First-principles data

At the r²SCAN+rVV10 level, tetragonal Bi$_4$Ag$_3$CaBa$_2$ (space group P$\bar{4}$m2, No. 115) shows an average imaginary part of the interband relative permittivity (800–2500 nm) of 8.0.
At the DFT-r2SCAN level, orthorhombic CuIrTa (space group Imm2, No. 44) shows an average imaginary part of the interband relative permittivity (800–2500 nm) of 19.
At the DFT-r2SCAN level, tetragonal Au$_3$AgCu$_4$ (space group I4/mmm, No. 139) shows an average imaginary part of the interband relative permittivity (800–2500 nm) of 9.0.
At the DFT-r2SCAN level, hexagonal Bi$_2$ZnHf$_6$ (space group P$\bar{6}$2m, No. 189) shows an average imaginary part of the interband relative permittivity (800–2500 nm) of 27.
According to DFT-r2SCAN, Ti5Co4In (space group P4/mmm) has an average imaginary part of the interband relative permittivity (800–2500 nm) of 27.
According to DFT-r2SCAN, rhombohedral Pt$_2$IrBa$_6$ (space group R$\bar{3}$, No. 148) has an average imaginary part of the interband relative permittivity (800–2500 nm) of 16.
At the DFT-r2SCAN level, monoclinic Pd$_2$La$_5$Ge$_5$ (space group C2/m, No. 12) shows an average imaginary part of the interband relative permittivity (800–2500 nm) of 32.
According to DFT-r2SCAN, PbTi$_2$C MAX phase has an average imaginary part of the interband relative permittivity (800–2500 nm) of 26.
According to DFT-r2SCAN, ErAu4 (space group I4/m) has an average imaginary part of the interband relative permittivity (800–2500 nm) of 24.
According to DFT-r2SCAN, monoclinic Sn$_3$PdCa$_2$ (space group Cm, No. 8) has an average imaginary part of the interband relative permittivity (800–2500 nm) of 32.
At the DFT-r2SCAN level, rhombohedral UB$_2$C (space group R$\bar{3}$m, No. 166) shows an average imaginary part of the interband relative permittivity (800–2500 nm) of 32.
According to DFT-r2SCAN, Cu3Ag (space group Cmcm) has an average imaginary part of the interband relative permittivity (800–2500 nm) of 5.6.
At the DFT-r2SCAN level, tetragonal Ir$_2$MnNb (space group P4/mmm, No. 123) shows an average imaginary part of the interband relative permittivity (800–2500 nm) of 47.
At the DFT-r2SCAN level, tetragonal AlNi$_3$La$_2$Ge$_4$ (space group P$\bar{4}$m2, No. 115) shows an average imaginary part of the interband relative permittivity (800–2500 nm) of 23.
According to DFT-r2SCAN, orthorhombic ZrHfB$_3$ (space group Cmcm, No. 63) has an average imaginary part of the interband relative permittivity (800–2500 nm) of 24.
According to DFT-r2SCAN, orthorhombic SnPd$_3$Ti (space group Cmcm, No. 63) has an average imaginary part of the interband relative permittivity (800–2500 nm) of 26.
At the DFT-r2SCAN level, orthorhombic MgLaGe$_2$ (space group Pnma, No. 62) shows an average imaginary part of the interband relative permittivity (800–2500 nm) of 30.
According to DFT-r2SCAN, tetragonal Au$_8$Sc (space group I4/mmm, No. 139) has an average imaginary part of the interband relative permittivity (800–2500 nm) of 47.
At the DFT-r2SCAN level, LaMg6Ga2 (space group P4/mmm) shows an average imaginary part of the interband relative permittivity (800–2500 nm) of 46.
At the DFT-r2SCAN level, orthorhombic AuPd$_3$Mg$_2$ (space group Cmmm, No. 65) shows an average imaginary part of the interband relative permittivity (800–2500 nm) of 22.
According to DFT-r2SCAN, monoclinic Y$_8$P$_4$Se$_3$ (space group C2/m, No. 12) has an average imaginary part of the interband relative permittivity (800–2500 nm) of 16.
At the DFT-r2SCAN level, monoclinic Ga$_8$Rh$_2$Co (space group C2/m, No. 12) shows an average imaginary part of the interband relative permittivity (800–2500 nm) of 29.
According to DFT-r2SCAN, monoclinic AuSc$_4$AsTe$_2$ (space group P2/m, No. 10) has an average imaginary part of the interband relative permittivity (800–2500 nm) of 18.
According to DFT-r2SCAN, monoclinic Zn$_4$Au$_2$Ni$_3$ (space group C2/m, No. 12) has an average imaginary part of the interband relative permittivity (800–2500 nm) of 32.
At the DFT-r2SCAN level, monoclinic AuNi$_4$N (space group C2/c, No. 15) shows an average imaginary part of the interband relative permittivity (800–2500 nm) of 47.
According to DFT-r2SCAN, La2TiRh4Si3 (space group P-4m2) has an average imaginary part of the interband relative permittivity (800–2500 nm) of 34.
At the DFT-r2SCAN level, orthorhombic SnAu$_{10}$Ca (space group Pmmm, No. 47) shows an average imaginary part of the interband relative permittivity (800–2500 nm) of 46.
According to DFT-r2SCAN, orthorhombic BiNi$_2$Y$_6$ (space group Immm, No. 71) has an average imaginary part of the interband relative permittivity (800–2500 nm) of 35.
According to DFT-r2SCAN, orthorhombic AuSc$_2$N (space group Cmcm, No. 63) has an average imaginary part of the interband relative permittivity (800–2500 nm) of 20.
According to DFT-r2SCAN, hexagonal GaZnLa (space group P6$_3$/mmc, No. 194) has an average imaginary part of the interband relative permittivity (800–2500 nm) of 32.
At the DFT-r2SCAN level, ScPt2Ge (space group P63/mmc) shows an average imaginary part of the interband relative permittivity (800–2500 nm) of 22.
According to DFT-r2SCAN, hexagonal In$_3$Pd$_2$RhY$_3$ (space group P$\bar{6}$2m, No. 189) has an average imaginary part of the interband relative permittivity (800–2500 nm) of 33.